{"compound": "A15 Cr3Ge", "method": "r²SCAN", "cell volume V [Å³]": 93.97, "number of formula units Z": 2}
{"compound": "Ti2MnFe", "space_group": "Fm-3m, No. 225", "method": "r²SCAN", "cell volume V [Å³]": 225.3, "number of atoms in the cell": 16}
{"compound": "Cs2Rb2OAt2", "space_group": "I4/mmm, No. 139", "method": "r2SCAN+D4", "cell volume V (14 atoms) [Å³]": 625.8}
{"compound": "CaCdSn2O6", "space_group": "R3", "method": "PBEsol", "cell volume V (hexagonal axes, 30 atoms) [Å³]": 395.1}
{"compound": "GdPt2", "space_group": "Fd-3m, No. 227", "method": "r2SCAN0", "cell volume V (Z = 8) [Å³]": 447.6}
{"compound": "GaAl2B2Sb5", "space_group": "R3m", "method": "r²SCAN", "cell volume V (hexagonal axes) [Å³]": 743.4, "number of formula units Z": 3}
{"compound": "Sr2TiMoTe6", "space_group": "P-3m1, No. 164", "method": "PBEsol", "cell volume V (10 atoms) [Å³]": 288.9}
{"compound": "KC4N3", "space_group": "P-6m2, No. 187", "method": "r²SCAN", "cell volume V [Å³]": 96.24, "number of atoms in the cell": 8, "volume per atom [Å³]": 12.03}
{"compound": "AlBiSiS", "space_group": "P3m1", "method": "LDA", "cell volume V [Å³]": 101.5, "number of atoms in the cell": 4}
{"compound": "SrIrGe3", "space_group": "I4mm, No. 107", "method": "r²SCAN", "cell volume V (Z = 2) [Å³]": 202.9}
{"compound": "Ni4B3", "space_group": "Pnma, No. 62", "method": "r²SCAN", "cell volume V (28 atoms) [Å³]": 230.4}
{"compound": "Hf4NbC3N2", "space_group": "R-3m, No. 166", "method": "r²SCAN", "cell volume V (hexagonal axes) [Å³]": 355.0, "number of atoms in the cell": 30, "volume per atom [Å³]": 11.83}
{"compound": "MgZn3S4", "space_group": "Amm2, No. 38", "method": "SevenNet-0 (machine-learned potential)", "cell volume V [Å³]": 335.1, "number of atoms in the cell": 16, "volume per atom [Å³]": 20.94}
{"compound": "Cd3SSeTe", "space_group": "Imm2, No. 44", "method": "PBEsol", "cell volume V [Å³]": 347.3, "number of atoms in the cell": 12, "volume per atom [Å³]": 28.94}
{"compound": "wurtzite AlN", "method": "optB88-vdW", "cell volume V (Z = 2) [Å³]": 43.00}
{"compound": "Ba3Pd3Au2", "space_group": "Cmcm, No. 63", "method": "r²SCAN", "cell volume V (Z = 4) [Å³]": 912.0, "volume per atom [Å³]": 28.50}
{"compound": "AgNaZn3O4", "space_group": "Cm, No. 8", "method": "PBEsol", "cell volume V (18 atoms) [Å³]": 229.7}
{"compound": "ScTiSnN", "space_group": "P63mc, No. 186", "method": "PBEsol", "cell volume V [Å³]": 121.4, "number of formula units Z": 2}
{"compound": "Ag3Au5Sn", "space_group": "Imm2", "method": "HSE06", "cell volume V (Z = 2) [Å³]": 327.1, "volume per atom [Å³]": 18.17}
{"compound": "InS", "space_group": "Pnnm, No. 58", "method": "LDA", "remark": "doubtful: it relaxed to a cell whose proportions differ from the given one's by over 8%", "cell volume V [Å³]": 176.7, "number of atoms in the cell": 8}
{"compound": "LaTb3Cr4O12", "space_group": "Pm, No. 6", "method": "r2SCAN+U", "cell volume V (20 atoms) [Å³]": 224.8, "volume per atom [Å³]": 11.24}
{"compound": "LiCdInSe3", "space_group": "Cm, No. 8", "method": "PBEsol", "cell volume V (Z = 2) [Å³]": 317.9}
{"compound": "CsAg2VSe4", "space_group": "Ama2", "method": "r2SCAN+rVV10", "cell volume V [Å³]": 930.2, "number of atoms in the cell": 32}
{"compound": "Hf3Ti2In", "space_group": "Cmmm, No. 65", "method": "r²SCAN", "cell volume V (Z = 2) [Å³]": 244.4}